{"compound": "In2Te2S", "space_group": "Imm2, #44", "method": "hybrid DFT (HSE06)", "electronic permittivity": 7.41, "refractive index": 2.72, "birefringence": 0.196, "reflectance below the gap": 0.214, "electronic polarisability [Å³ per formula unit]": 26.6}
{"compound": "wolframite InTaO4", "method": "hybrid DFT (HSE06)", "electronic permittivity": 4.25, "refractive index": 2.06, "birefringence": 0.074, "reflectance below the gap": 0.120, "electronic polarisability [Å³ per formula unit]": 9.00}
{"compound": "Ba2CdB6O12", "space_group": "R-3, #148", "method": "hybrid DFT (HSE06)", "electronic permittivity": 2.80, "refractive index": 1.67, "birefringence": 0.119, "reflectance below the gap": 0.063, "electronic polarisability [Å³ per formula unit]": 22.9}
{"compound": "ZnMnGa4Se8", "space_group": "P-4, #81", "method": "r2SCAN+rVV10 and HSE06", "electronic permittivity": 6.40, "ionic permittivity": 2.88, "refractive index": 2.53, "birefringence": 0.028, "reflectance below the gap": 0.188, "electronic polarisability [Å³ per formula unit]": 51.9}
{"compound": "CuN2F2", "space_group": "C2/m, #12", "method": "hybrid DFT (HSE06)", "electronic permittivity": 2.11, "refractive index": 1.45, "birefringence": 0.080, "reflectance below the gap": 0.034, "electronic polarisability [Å³ per formula unit]": 4.43}
{"compound": "sulvanite-type Cu3TaSe4", "space_group": "P-43m", "method": "DFT (r2SCAN)", "electronic permittivity": 6.56, "ionic permittivity": 0.26, "refractive index": 2.56, "birefringence": 0.000, "reflectance below the gap": 0.192, "electronic polarisability [Å³ per formula unit]": 28.3}
{"compound": "CoMn2O6", "space_group": "C2/m, #12", "method": "r2SCAN+U+rVV10 and HSE06", "electronic permittivity": 7.01, "ionic permittivity": 6.28, "refractive index": 2.65, "birefringence": 1.253, "reflectance below the gap": 0.204, "electronic polarisability [Å³ per formula unit]": 14.7}
{"compound": "AsP3", "space_group": "Cm, #8", "method": "r2SCAN and r2SCAN+rVV10", "electronic permittivity": 9.29, "ionic permittivity": 0.03, "refractive index": 3.05, "birefringence": 0.931, "reflectance below the gap": 0.256, "electronic polarisability [Å³ per formula unit]": 15.9}
{"compound": "V6O7F5", "space_group": "P1", "method": "hybrid DFT (HSE06)", "electronic permittivity": 4.91, "refractive index": 2.22, "birefringence": 0.340, "reflectance below the gap": 0.143, "electronic polarisability [Å³ per formula unit]": 26.1}
{"compound": "Sr4SeS3", "space_group": "C2/m", "method": "r2SCAN and r2SCAN+rVV10", "electronic permittivity": 4.41, "ionic permittivity": 5.84, "refractive index": 2.10, "birefringence": 0.001, "reflectance below the gap": 0.126, "electronic polarisability [Å³ per formula unit]": 28.4}
{"compound": "Cs2KCo(CN)6", "space_group": "P21/c", "method": "DFT (r2SCAN)", "electronic permittivity": 2.37, "ionic permittivity": 2.79, "refractive index": 1.54, "birefringence": 0.012, "reflectance below the gap": 0.045, "electronic polarisability [Å³ per formula unit]": 25.7}
{"compound": "Ca3Ti2O7", "space_group": "Imm2, #44", "method": "hybrid DFT (HSE06)", "electronic permittivity": 4.36, "refractive index": 2.09, "birefringence": 0.023, "reflectance below the gap": 0.124, "electronic polarisability [Å³ per formula unit]": 18.3, "lab value": "Ca3Ti2O7 (Cmc21): refractive index 2.22 (at 589 nm, greatest principal value)"}
{"compound": "Ba2YTaS6", "space_group": "Fm-3m, #225", "method": "hybrid DFT (HSE06)", "electronic permittivity": 7.39, "refractive index": 2.72, "birefringence": 0.000, "reflectance below the gap": 0.214, "electronic polarisability [Å³ per formula unit]": 41.5}
{"compound": "Mg6Ge2Si", "space_group": "Immm, #71", "method": "DFT (r2SCAN)", "electronic permittivity": 12.9, "ionic permittivity": 6.69, "refractive index": 3.60, "birefringence": 0.004, "reflectance below the gap": 0.319, "electronic polarisability [Å³ per formula unit]": 36.8}
{"compound": "KHg(CN)2I", "space_group": "Cmcm, #63", "method": "r2SCAN and r2SCAN+rVV10", "electronic permittivity": 3.38, "ionic permittivity": 8.68, "refractive index": 1.84, "birefringence": 0.151, "reflectance below the gap": 0.087, "electronic polarisability [Å³ per formula unit]": 17.7}
{"compound": "BaNiTeO6", "space_group": "P312, #149", "method": "hybrid DFT (HSE06)", "electronic permittivity": 4.26, "refractive index": 2.06, "birefringence": 0.378, "reflectance below the gap": 0.121, "electronic polarisability [Å³ per formula unit]": 16.0}
{"compound": "HgZn3Si4As8", "space_group": "P-4", "method": "r2SCANh", "electronic permittivity": 10.96, "lowest optical vibration at Γ [cm⁻¹]": 45, "highest vibration at Γ, with the longitudinal shift [cm⁻¹]": 422}
{"compound": "AgCuCdSiTe4", "space_group": "I-4, #82", "method": "r2SCAN and r2SCAN+rVV10", "electronic permittivity": 10.3, "ionic permittivity": 2.13, "refractive index": 3.20, "birefringence": 0.065, "reflectance below the gap": 0.275, "electronic polarisability [Å³ per formula unit]": 42.1}
{"compound": "Ho2Cu(SO4)2(TeO3)2", "space_group": "P-1, #2", "method": "hybrid DFT (HSE06)", "electronic permittivity": 3.32, "refractive index": 1.82, "birefringence": 0.116, "reflectance below the gap": 0.085, "electronic polarisability [Å³ per formula unit]": 28.8}
{"compound": "LiGeTaO5", "space_group": "C2/c, #15", "method": "hybrid DFT (HSE06)", "electronic permittivity": 3.49, "refractive index": 1.87, "birefringence": 0.097, "reflectance below the gap": 0.091, "electronic polarisability [Å³ per formula unit]": 10.9}
{"compound": "CaF2", "space_group": "Fm-3m", "method": "DFT (r2SCAN)", "electronic permittivity": 2.19, "lab value": "electronic permittivity 2.06 (fluorite, at optical frequencies)"}
{"compound": "KGaH2", "space_group": "Cmcm, #63", "method": "DFT (r2SCAN)", "electronic permittivity": 5.23, "ionic permittivity": 3.15, "refractive index": 2.29, "birefringence": 1.150, "reflectance below the gap": 0.153, "electronic polarisability [Å³ per formula unit]": 10.0}
{"compound": "FeF6", "space_group": "C2/c, #15", "method": "r2SCAN+U+rVV10 and HSE06", "remark": "has imaginary modes", "electronic permittivity": 2.28, "refractive index": 1.51, "birefringence": 0.185, "reflectance below the gap": 0.041, "electronic polarisability [Å³ per formula unit]": 6.79, "highest polar longitudinal frequency [cm-1]": 1037}
{"compound": "Li2SO4·H2O", "space_group": "P21, #4", "method": "r2SCAN0", "electronic permittivity": 2.11}